DFT results

orthorhombic MgB7 (001)/rhombohedral Bi2GeTe4 (0001) by r2SCAN+rVV10 => work of separation (WoS) 1.41 J m-2, shortest film–substrate distance 2.22 Å, interface dipole barrier -0.49 eV